Q: What does r2SCAN+D3(BJ) give for Sb2Bi2Se3Te3 (Cm)?
A: The conventional cell volume (20 atoms) is 617.2 Å³.

Task: estimate the r2SCAN meta-GGA result for tetragonal CrIr4 (I4/m, No. 87).
Answer: conventional cell volume 139.3 Å³ and number of atoms in the cell 10